DFT results

InIr2O6 (space group #162), (11-20)-oriented surface, 5.1 Å thick film; DFT-PBEsol (remark: doubtful); work function 5.77 eV
Zr3N2 (space group #71), (010)-oriented surface, 9.0 Å thick film; DFT-PBEsol; work function 3.15 eV